{"compound": "ordered Sr0.5Ca0.5NbO3", "space_group": "P4/mmm", "method": "TPSS", "density of states within about 0.2 eV of the Fermi level [states/eV per atom]": 0.249}
{"compound": "rock-salt dysprosium monoselenide", "method": "r2SCAN", "absorption of a small sphere in water (400 to 700 nm) [μm²/μm³]": 57, "absorption of a small sphere in water (700 to 1350 nm) [μm²/μm³]": 3.4}
{"compound": "Rh2MnGa(110) surface", "space_group": "Fm-3m", "system": "Rh2MnGa-terminated, with Rh2MnGa beneath", "method": "r2SCAN", "moment within spheres of topmost atoms (Mn) [μB]": 4.07}
{"compound": "C-type yttrium oxide", "system": "Si_Y–O_i complex", "method": "HSE06", "remark": "some electrons of Si_Y(-2) may be the host's own", "binding energy (positive if they attract) (Fermi level at the conduction band's bottom) [eV]": -0.39}
{"compound": "Y3Mg4Cu4", "space_group": "Immm", "method": "r2SCAN", "mean Bader basin volume (Y) [Å³]": 18.1, "mean Bader basin volume (Mg) [Å³]": 8.5, "mean Bader basin volume (Cu) [Å³]": 34.8}
{"compound": "RaAlInTe4", "space_group": "I222", "system": "+2.4% uniaxial strain along [100]", "method": "PET-MAD-S 1.6 (machine-learned potential)", "lowest optical phonon at the zone centre (negative if imaginary) [cm⁻¹]": 19.88}
{"compound": "Rb2Au3", "space_group": "Immm", "method": "PBEsol + spin-orbit coupling", "highest phonon energy [meV]": 19}
{"compound": "RuRh2In2Ga", "space_group": "I4/mmm", "method": "HSE06", "volume [Å³ per atom]": 15.4}
{"compound": "AlB2-type TiB2", "space_group": "P6/mmm", "system": "-1.5% uniaxial strain along [11-20]", "method": "HSE06", "remark": "without LO-TO splitting", "top optical phonon [cm⁻¹]": 966}
{"compound": "Li3BaFeN3", "space_group": "R-3", "method": "r2SCAN", "volume [Å³ per atom]": 12.9}
{"compound": "Cu3SeI", "space_group": "P1", "method": "r2SCAN+rVV10", "calculated least direct gap with spin-orbit coupling [eV]": 0.57}
{"compound": "SrZnBi2", "space_group": "I4/mmm", "method": "r2SCAN+rVV10", "mean interband ε2 from 800 to 2500 nm": 8.4}